crystal & space group & functional & result \\
\hline
Al₂Mn & No. 63 & DFT (PBEsol) & current weighted mean free path at 300 K 5.8 nm; size of the currents spin polarisation 0.0 % \\
Co₂B & No. 70 & DFT (PBEsol) & current weighted mean free path at 300 K 6.5 nm; currents spin polarisation towards the majority 77 % \\